Simulation summary

Within r2SCAN+rVV10 shifted to the HSE06 gap, C$_{16}$H$_{14}$Br$_{2}$N$_{2}$O$_{2}$ (space group P2$_{1}$/c) is found to have a lowest photon energy with direct absorption coefficient α$_{dir}$ ≥ 1 μm⁻¹ of 4.54 eV, a calculated excess of the optical onset over the energy gap of 0.07 eV, a lowest photon energy with direct absorption coefficient α$_{dir}$ ≥ 10 μm⁻¹ of 4.68 eV, an optical absorption coefficient for vertical transitions at a wavelength of 589 nm of 0.00 per μm and an ideal solar cell efficiency for a 0.5 μm thick absorber with direct absorption only of 0.0 %.
Al1 Ga1 Se3 (space group Cmc2$_{1}$) was studied in r2SCAN+rVV10 and r2SCAN, where its largest longitudinal piezoelectric stress constant equals 0.25 C/m2, its absolute value of the hydrostatic piezoelectric modulus d$_{h}$ equals 1.1 pC/N, its max. thickness-mode k² equals 0.5 %, its k²_max (thickness-shear mode) equals 1.3 %, its max. e31,f (clamped film) equals 0.26 C/m2 and its maximum energy harvesting figure of merit equals 0.63 GPa.
Within r2SCAN, Ni$_{0.53}$Si$_{0.4}$B$_{0.07}$ glass (remark: a learned potential made the glass) is found to have a mass density (ρ) of 6.352 g/cm³, a mean coordination number ⟨r⟩ of 10.833, an average bond length d$_{avg}$ of 2.446 Å and an energy of formation of -0.292 eV per atom.
Cu2 O8 Ti3 (space group C2/m) was studied in r2SCAN, where its energy above hull (E$_{hull}$) equals 92 meV per atom, its E$_{coh}$ equals 5.88 eV per atom and its calculated density equals 4.70 g/cm³.
Cs2NaCuF6 (space group Fm-3m) was studied in r2SCAN, where its NN Cu–F separation equals 1.92 Å, its NN Na–F separation equals 2.41 Å and its NN Cs–F separation equals 3.07 Å.
Within HSE06, BaAlF5 (space group C2/c) is found to have a calculated electronic band gap of 9.13 eV.
Within r2SCAN+U, Cr4 Ni1 O8 Zn1 (space group Cm) is found to have an absolute value of the nuclear quadrupole coupling constant of nickel of 25.9 MHz and a highest nuclear quadrupole resonance frequency of nickel of 13.0 MHz.
Hf1 Mg1 Pt1 Zn1 (space group F$\bar{4}$3m) (under biaxial strain of -0.75% in the (001) plane) was studied in r2SCAN, where its calculated density equals 11.44 g/cm³, its mean nearest-neighbour (NN) spacing equals 2.795 Å, its d$_{min}$(Hf–first shell) equals 2.795 Å, its longest Hf bond length in the first coordination shell equals 2.795 Å and its out-of-plane strain ε$_{⊥}$ for the (001) orientation equals 1.147 %.